compound  symmetry  theory  refractive index at long wavelengths  electronic permittivity  refractive index at 589 nm  birefringence at long wavelengths  birefringence at 589 nm  Abbe number
K6BaO4  P63mc  r2SCAN shifted to the HSE06 gap  1.73  3.01  1.78  0.001  0.001  20